Calculated properties

HSE06 predicts that interstitial Cd in MgCdTe2 (R3m) (remark: further charges may be stable) has a (2+/+) charge transition level above the VBM of 1.65 eV, a (2+/+) charge transition level below the CBM of 0.57 eV, a (+/0) charge transition level above the VBM of 1.81 eV and a (+/0) charge transition level below the CBM of 0.41 eV. r2SCAN gives Sn₄MnNb (P6₂22) an atomic volume of 22 Å^3/atom.